Computed values

## BaCaCuGe3 (space group Fmmm)
r²SCAN results
first-neighbor distance r(Cu–Ge): 2.31 Å
first-neighbor distance r(Ca–Ge): 3.33 Å
first-neighbor distance r(Ba–Cu): 3.41 Å

## SrFeRuO₆ (space group P312)
r2SCAN+U results
first-neighbor distance r(Fe–O): 1.85 Å
first-neighbor distance r(Ru–O): 1.93 Å
first-neighbor distance r(Sr–O): 2.51 Å